First-principles data

tetragonal Br₂Cs₂I₄MnSr (I4/mmm) by PBEsol => reciprocal of the direction-averaged inverse hole effective mass 0.818 mₑ, maximum zone-centre vibrational frequency of the computational cell 185.7 cm^-1, maximum atom-resolved spin moment 4.399 μ_B
hexagonal GaGeRb (P6₃/mmc) by r2SCAN => reciprocal of the direction-averaged inverse hole effective mass 0.057 mₑ
BiTeF (P63mc) by LDA => reciprocal of the direction-averaged inverse hole effective mass 0.520 mₑ
orthorhombic Al₅AsGaP₅ (Pmm2) by PBEsol => reciprocal of the direction-averaged inverse hole effective mass 0.326 mₑ